Computed values

| crystal | theory | remark | result |
|---|---|---|---|
| Zr3Si2/Si(111) metal-semiconductor junction, with interfacial Zn | r²SCAN with HSE06 band edges | this method failed its lab check | barrier height Φ_Bn 0.23 eV; barrier height Φ_Bp 0.89 eV |
| amorphous Sn0.8Hf0.2O2 on 4H-SiC | r²SCAN with hybrid band edges | a learned potential made the glass; this method failed a lab check: barrier for electrons | conduction band offset (insulator relative to the semiconductor) -1.842 eV |
| Tm/3C-SiC(001) metal-semiconductor junction | r²SCAN with HSE06 band edges | this method failed its lab check; 4f levels left out | barrier height Φ_Bn 0.42 eV; barrier height Φ_Bp 1.80 eV |
| C49-TiSi2/BP(001) metal-semiconductor junction | r²SCAN with HSE06 band edges | this method failed a lab check: a barrier's change between two contacts on one III–V crystal; this method failed a lab check: a barrier's change between two nitrides or other such compounds on Si or Ge | barrier height Φ_Bn 0.94 eV; barrier height Φ_Bp 1.00 eV |